| Crystal | Symmetry | Theory | per-atom electron population of the occupied Th(6d) states | per-atom electron population of the occupied Th(5f) states | Band center ε_5f − E_VBM of occupied Th states [eV] | per-atom electron population of the occupied Br(4p) states | Band center ε_4p − E_VBM of occupied Br states [eV] |
|---|---|---|---|---|---|---|---|
| ThNa3Br7 | Cm | r2SCAN+rVV10 | 2.1 | 0.6 | -1.08 | 5.5 | -1.31 |